DFT results

- Ba3YIrO6 (space group R-3c): r²SCAN electronic permittivity 4.81, ionic permittivity 10.2, refractive index 2.19, birefringence 0.162, reflectance below the gap 0.140, electronic polarisability 23.7 Å³ per formula unit
- CuInHfSe3 (space group Cmcm): HSE calculated least direct gap 0.94 eV
- Ca3Ag2Ge4 (space group C2/m): r²SCAN colour CIELAB (L*) 71, colour CIELAB (a*) 3, colour CIELAB (b*) -2, colour CIELAB (C*) 4
- CaMg4In2 (space group P42/mnm): r²SCAN mean Bader basin volume (Ca) 17.1 Å³, mean Bader basin volume (Mg) 11.3 Å³, mean Bader basin volume (In) 56.8 Å³
- BaCoOsO6 (space group P312): r2SCAN+U calculated band gap 0.7 eV
- Ti4Si5Ge3 (space group Cm): GGA-PBEsol formation energy -0.6 eV/atom
- Mg2Ti4CN (space group P-3m1): HSE12s volume 15 Å³/atom
- RbLuMo2O8 (space group P-3m1): r²SCAN electron mass (in the ab plane) 1.3 m_e, electron mass (along c) 5.9 m_e
- Cd(NH3)2Br2 (space group C2/m): HSE calculated band gap 4.6 eV
- amorphous B64H29N7 at 2.025 g/cm³: r2SCAN+rVV10 (remark: a learned potential made the glass; this method failed its lab check; its conductivities tend to be low) Allen-Feldman thermal conductivity (100 K) 0.349 W/(m K), Allen-Feldman thermal conductivity (150 K) 0.564 W/(m K), Allen-Feldman thermal conductivity (200 K) 0.750 W/(m K), Allen-Feldman thermal conductivity (250 K) 0.904 W/(m K), Allen-Feldman thermal conductivity (400 K) 1.20 W/(m K), Allen-Feldman thermal conductivity (500 K) 1.31 W/(m K)
- Tl2PrNdS4 (space group P2/m): r2SCAN+rVV10 hole mass (normal to the ab plane) 0.23 m_e, hole mass (along b) 0.49 m_e, hole mass (along a) 0.49 m_e
- Tl3GdS3 (space group P21/m): r2SCAN+rVV10 energy above hull 0.0 meV/atom, cohesive energy 4.09 eV/atom, density 7.14 g/cm³, formation energy with spin-orbit coupling -1.098 eV/atom
- In3SBr7 (space group P3m1): r2SCAN+rVV10 mean Bader basin volume (In) 15.3 Å³, mean Bader basin volume (S) 29.6 Å³, mean Bader basin volume (Br) 34.9 Å³
- K2CuP2O7 (space group P-421m): HSE calculated band gap 4.0 eV
- NaY(IO3)4 (space group Cc): r2SCAN+rVV10 formation energy -1.1 eV/atom
- Zr2Co (space group I4/mcm): r²SCAN (remark: without LO-TO splitting) highest zone-center phonon frequency 213 cm-1
- Li6AsS5At (space group P1): r2SCAN shifted to the HSE06 gap calculated onset above band gap 1.08 eV, onset of direct absorption at 10 per μm 4.03 eV, direct absorption at 589 nm 0.00 per μm, efficiency of an ideal solar cell 0.5 μm thick by direct absorption 6.1 %
- C8H8HoNO9 (space group P-1): r2SCAN+rVV10 elastic constant (C24) 2.5 GPa, elastic constant (C25) 4.6 GPa, elastic constant (C26) 9.8 GPa, elastic constant (C34) 10.6 GPa, elastic constant (C35) 12.4 GPa, elastic constant (C36) -7.7 GPa
- C5H9NO2 (space group P212121): r2SCAN+rVV10 elastic constant (C11) 53.2 GPa, elastic constant (C12) 17.0 GPa, elastic constant (C13) 9.4 GPa, elastic constant (C22) 27.4 GPa, elastic constant (C23) 12.7 GPa, elastic constant (C33) 28.0 GPa
- wurtzite aluminum nitride, Zr–N defect pair (Zr(Al)–N(i)): PBE0 transition level above valence band (+2/+1) 1.12 eV, transition level above valence band (+1/0) 2.27 eV, transition level above valence band (0/-2) 4.75 eV
- C14H8N2O6U (space group P-1): r2SCAN+rVV10 energy above hull 260 meV/atom, cohesive energy 5.68 eV/atom, density 2.68 g/cm³, formation energy with spin-orbit coupling -0.544 eV/atom
- CaAg2F8 (space group P4/mcc): r²SCAN electron density of states mass 2.5 m_e, effective density of conduction states at 300 K 1e+20 per cm³, distance to the next conduction band 0.10 eV, hole mass 3.6 m_e, hole density of states mass 4.0 m_e, effective density of valence states at 300 K 2e+20 per cm³
- molybdenum diphosphide (space group Cmc21): r²SCAN density 5.92 g/cm³, energy above competing phases -21 meV/atom, cohesive energy 4.69 eV/atom, states at Fermi level 0.17 per eV per atom
- amorphous Sm0.9Ta0.1O1.6–GaN interface: r2SCAN with hybrid band edges (remark: a learned potential made the glass; this method failed a lab check: barrier for electrons; 4f levels left out) electron barrier 1.304 eV
- La2Ir4GaP3 (space group P-4m2): r²SCAN bulk modulus 181 GPa
- Ni2VGa (space group P4/mmm): r²SCAN permittivity at 633 nm (ε1) 3.3, permittivity at 633 nm (ε2) 21
- LaScS3 (space group Pnma), temperature: 300 K: r²SCAN median free path (heat carriers) 30 nm, median speed (heat carriers) 2.5 km/s, median lifetime (heat carriers) 13 ps
- TaNbO4 (space group C2/m): HSE (remark: without LO-TO splitting) highest zone-center phonon frequency 923 cm-1
- cubic In2O3 (110)/cubic Sc2O3 (110) junction: r2SCAN+rVV10 work of separation 3.09 J/m², shortest distance across 2.09 Å, interface dipole 0.845 eV
- strontium peroxide (space group I4/mmm), interstitial He: r²SCAN change of the cell's net moment with one He atom added 0.00 μB
- Ba4SrIn6 (space group P-6m2): r²SCAN volume 36 Å³/atom
- GaAlO3 (space group Pna21), Ga vacancy, site 4a at 0.18 0.84 0.19: r2SCAN with HSE06 band edges unpaired electrons (charge -2) 1, unpaired electrons (charge -3) 0.00